{"formula": "Cs3Rb2ReO6", "sg": "C2/m, No. 12", "xc": "r²SCAN", "E_above_hull [meV per atom]": 0.0, "cohesive energy per atom [eV/atom]": 4.12, "ρ_calc [g/cm³]": 5.75, "formation energy with SOC [eV/atom]": -1.766}
{"formula": "Ni3GaP3", "sg": "Imm2, No. 44", "xc": "r2SCAN+rVV10", "ρ_calc [g/cm³]": 5.29, "formation energy with respect to competing phases [meV per atom]": 194, "cohesive energy per atom [eV/atom]": 4.38, "density of states at the Fermi level [per eV per atom]": 0.58}
{"formula": "FeCoSi2", "sg": "P2_1, No. 4", "xc": "r²SCAN", "ρλ along the worst axis [×10⁻¹⁶ Ω m²]": 140, "spin polarisation of the current [%]": 56}
{"formula": "MgZn3S2Se2", "sg": "P3m1, No. 156", "xc": "r²SCAN", "lattice parameter along the a axis [Å]": 3.952, "lattice constant c [Å]": 25.93}
{"formula": "AgFe2Cl8", "sg": "C2/m, No. 12", "xc": "r2SCAN+U+rVV10", "first-neighbor distance r(Fe–Cl) [Å]": 2.15, "first-neighbor distance r(Ag–Cl) [Å]": 2.43}
{"formula": "Ba2CuMgNi2F14", "sg": "P-1, No. 2", "xc": "HSE06", "calculated bandgap energy [eV]": 0.50}
{"formula": "tetragonal Na3PS4", "sg": "P-421c", "xc": "r²SCAN", "electron polaron coupling constant α": 2.91, "electron polaron binding energy E_p [meV]": 81, "effective mass of the electron polaron [mₑ]": 1.1, "Fröhlich coupling constant α for holes": 3.98, "polaron binding energy E_p (holes) [meV]": 112, "polaron mass for holes [mₑ]": 3.2}
{"formula": "ZnAl2Se4", "sg": "I-4", "case": "Se on Al's site, site 2b at 0 0 0.5", "xc": "r2SCAN with HSE06 band edges", "remark": "further charges may be stable", "(+/0) level relative to the valence band maximum [eV]": 1.15, "(+/0) level's depth below the conduction band minimum [eV]": 2.15, "(0/−) level relative to the valence band maximum [eV]": 1.77, "(0/−) level's depth below the conduction band minimum [eV]": 1.53, "(−/2−) level relative to the valence band maximum [eV]": 2.70, "(−/2−) level's depth below the conduction band minimum [eV]": 0.60}
{"formula": "Ag2CdSiTe2Se2", "sg": "C2, No. 5", "case": "Al_Si", "xc": "r2SCAN+rVV10 with HSE06 band edges", "unpaired electron number in the q = 0 state": 1, "unpaired electron number in the q = -1 state": 0.00}
{"formula": "C6H8Cl2O4Pb2", "sg": "P21/c", "xc": "r2SCAN+rVV10", "shear elastic modulus [GPa]": 13.5, "elastic modulus (E) [GPa]": 35.8, "ν": 0.33, "ρ_calc [g/cm³]": 4.26, "K [GPa]": 31.2, "A^U": 1.9}
{"formula": "Ta5W3", "sg": "P4/mmm, No. 123", "xc": "r²SCAN", "mean on-site interatomic force constant (IFC) for Ta [N/m]": 224, "mean on-site interatomic force constant (IFC) for W [N/m]": 240}
{"formula": "BaGaF5", "sg": "P212121", "case": "interstitial F", "xc": "r2SCAN with HSE06 band edges", "0–0 transition energy for electron capture starting from charge state 0 [eV]": 5.30, "relaxation energy E_rel (electron capture, initial charge 0) [eV]": 2.51, "luminescence band maximum for radiative capture of an electron by the defect with charge 0 [eV]": 2.79, "emission linewidth at 300 K for electron capture by the 0 charge state [eV]": 0.95}